| Crystal | Space group | Theory | Remark | Result |
|---|---|---|---|---|
| CsCl-type TmAu | Pm-3m | SevenNet-0 (machine-learned potential) | - | cell volume V (2 atoms) 44.99 Å³ |
| Au₂LaSi₂ | I4/mmm | HISS+SOC | - | cell volume V 192.2 Å³; number of formula units Z 2 |
| TiHfS₄ | P3̄m1 | r2SCAN+D4 | - | cell volume V 127.1 Å³; number of atoms in the cell 6 |
| Ag₃BO₃ (silver orthoborate) | R32 | WC | - | cell volume V (hexagonal axes) 268.8 Å³; number of formula units Z 3 |
| NbSTe | R3m | PBE+D3(BJ) | - | cell volume V (hexagonal axes, 9 atoms) 195.2 Å³ |
| ZrN | P63/mmc | PBEsol | - | cell volume V (Z = 2) 49.13 Å³ |
| Y3Te2Se2 | C2/m | r2SCAN | - | cell volume V (Z = 2) 416.8 Å³; volume per atom 29.77 Å³ |
| Sn₄Y₆CdMg | P4/mmm | MACE-MPA-0 (machine-learned potential) | - | cell volume V 326.4 Å³; number of formula units Z 1 |
| CuAg₂AsS₄ | C2 | HSE06 | - | cell volume V 1359 Å³; number of atoms in the cell 64 |
| AlFeMnV | F4̄3m | PET-OMat-S (machine-learned potential) | - | cell volume V (16 atoms) 190.8 Å³ |
| WKRbO₄ | P3m1 | r2SCAN | - | cell volume V (14 atoms) 277.8 Å³ |
| TaSe₄ | P4/mcc | PBEsol | - | cell volume V 220.8 Å³; number of formula units Z 2; volume per atom 22.08 Å³ |
| half-Heusler RhTiSb | - | r2SCAN+rVV10 | - | cell volume V (Z = 4) 225.5 Å³; volume per atom 18.79 Å³ |
| GaAuS₂ | P4₂/m | PET-OMat-S (machine-learned potential) | - | cell volume V (Z = 2) 258.2 Å³ |
| Al₄TaTiNa₂ | P4/mmm | r2SCAN | - | cell volume V 150.6 Å³; number of atoms in the cell 8 |
| WCu | P4/mmm | PET-OMat-S (machine-learned potential) | - | cell volume V (2 atoms) 28.10 Å³ |
| VTiO₄ | I4₁md | r2SCAN | - | cell volume V (24 atoms) 243.6 Å³; volume per atom 10.15 Å³ |
| BiSb₃S₆ | Cm | PET-OMAD-S+D3(BJ) (machine-learned potential) | doubtful: it relaxed to a cell whose proportions differ from the given one's by over 8% | cell volume V 440.9 Å³; number of formula units Z 2; volume per atom 22.05 Å³ |
| NbZrGe | P4/nmm | r2SCAN | - | cell volume V (6 atoms) 112.2 Å³ |
| Na3AgBr3I | Pm-3m | PBE0 | - | cell volume V 223.1 Å³; number of atoms in the cell 8 |
| BaSrCo4O8 | P-31m | PBEsol | not the ground state; doubtful | cell volume V (14 atoms) 190.8 Å³ |
| RuCoGeSi | Pm | PBE | - | cell volume V 108.3 Å³; number of formula units Z 2; volume per atom 13.54 Å³ |
| SnPb2SeTe2 | Imm2 | PBE | - | cell volume V (12 atoms) 401.6 Å³; volume per atom 33.47 Å³ |
| AlInMnS₄ | Pnma | r2SCAN | - | cell volume V 587.2 Å³; number of atoms in the cell 28 |